Simulation summary

r2SCAN predicts that IrPt2 (No. 164) has a mean Ir Bader volume of 14.7 Å3 and a mean Pt Bader volume of 15.1 Å3.
r²SCAN+rVV10 gives Br2PuSe2 (No. 2) a mean Pu Bader volume of 19.2 Å3, a mean Se Bader volume of 31.2 Å3 and a mean Br Bader volume of 35.8 Å3.
r2SCAN predicts that HfPd5P (P4/mmm) has a mean Hf Bader volume of 12.4 Å3, a mean Pd Bader volume of 16.6 Å3 and a mean P Bader volume of 13.2 Å3.
r²SCAN+rVV10 predicts that C5H6N4OS (No. 15) has a mean C Bader volume of 8.0 Å3, a mean H Bader volume of 3.3 Å3, a mean O Bader volume of 20.4 Å3, a mean N Bader volume of 14.5 Å3 and a mean S Bader volume of 31.3 Å3.
r2SCAN predicts that KAgPO4 (Pna21) has a mean K Bader volume of 19.1 Å3, a mean Ag Bader volume of 17.8 Å3, a mean P Bader volume of 3.0 Å3 and a mean O Bader volume of 16.2 Å3.
r2SCAN gives TiCoCuIn (F-43m) a mean Ti Bader volume of 10.7 Å3, a mean Co Bader volume of 15.5 Å3, a mean Cu Bader volume of 14.8 Å3 and a mean In Bader volume of 17.4 Å3.
r2SCAN gives AgAlBa2 (No. 11) a mean Ba Bader volume of 35.0 Å3, a mean Ag Bader volume of 41.0 Å3 and a mean Al Bader volume of 37.1 Å3.
r²SCAN+U+rVV10 gives Cl14K6V3 (No. 143) a mean K Bader volume of 20.5 Å3, a mean V Bader volume of 11.3 Å3 and a mean Cl Bader volume of 33.6 Å3.
r²SCAN+rVV10 gives La3As2Te (Immm) a mean La Bader volume of 23.5 Å3, a mean As Bader volume of 36.5 Å3 and a mean Te Bader volume of 41.0 Å3.
r²SCAN+rVV10 predicts that AgHgSeCl (Pbam) has a mean Ag Bader volume of 22.3 Å3, a mean Hg Bader volume of 24.6 Å3, a mean Se Bader volume of 26.3 Å3 and a mean Cl Bader volume of 29.3 Å3.
r²SCAN+rVV10 predicts that Zn(H2PO2)2 (zinc phosphinate) (No. 51) has a mean Zn Bader volume of 8.6 Å3, a mean H Bader volume of 10.4 Å3, a mean P Bader volume of 4.7 Å3 and a mean O Bader volume of 15.4 Å3.
r2SCAN gives BaWO4 (barium tungsten oxide) (No. 11) a mean Ba Bader volume of 23.1 Å3, a mean W Bader volume of 9.3 Å3 and a mean O Bader volume of 14.3 Å3.
r2SCAN predicts that AlB6Ba7O18 (No. 148) has a mean Ba Bader volume of 24.0 Å3, a mean Al Bader volume of 3.3 Å3, a mean B Bader volume of 1.6 Å3 and a mean O Bader volume of 15.9 Å3.
r2SCAN predicts that Ba3O5Sc2Se (No. 123) has a mean Ba Bader volume of 23.8 Å3, a mean Sc Bader volume of 9.1 Å3, a mean O Bader volume of 14.6 Å3 and a mean Se Bader volume of 37.9 Å3.
r2SCAN predicts that CuMg6Pt5 (No. 10) has a mean Mg Bader volume of 5.2 Å3, a mean Pt Bader volume of 27.1 Å3 and a mean Cu Bader volume of 18.3 Å3.
r²SCAN+rVV10 predicts that C6H11NO4 (C2) has a mean C Bader volume of 7.1 Å3, a mean H Bader volume of 5.0 Å3, a mean O Bader volume of 16.9 Å3 and a mean N Bader volume of 12.4 Å3.